First-principles data

[r2SCAN+rVV10] 1T-platinum disulfide in P-3m1, #164: max. phonon frequency = 371 cm^-1, centroid of the phonon DOS = 253 cm^-1, θ_D (from mean phonon frequency) = 486 K, width of the largest phonon bandgap = 78 cm^-1, zero-point energy = 47.1 meV per atom, isochoric specific heat capacity (298 K) = 0.251 J g⁻¹ K⁻¹
[r2SCAN meta-GGA] beta-pentalithium aluminate: max. phonon frequency = 856 cm^-1, maximum ω_LO(Γ) = 856 cm^-1, centroid of the phonon DOS = 444 cm^-1, θ_D (from mean phonon frequency) = 851 K, width of the largest phonon bandgap = 13 cm^-1, zero-point energy = 82.5 meV per atom
[r2SCAN+rVV10] BaP in P-62m, #189: max. phonon frequency = 438 cm^-1, centroid of the phonon DOS = 147 cm^-1, θ_D (from mean phonon frequency) = 281 K, width of the largest phonon bandgap = 124 cm^-1, zero-point energy = 27.3 meV per atom, isochoric specific heat capacity (298 K) = 0.281 J g⁻¹ K⁻¹
[r2SCAN+rVV10] Hg3MgS4 in P-43m, #215: max. phonon frequency = 364 cm^-1, maximum ω_LO(Γ) = 357 cm^-1, centroid of the phonon DOS = 173 cm^-1, θ_D (from mean phonon frequency) = 332 K, width of the largest phonon bandgap = 54 cm^-1, zero-point energy = 32.2 meV per atom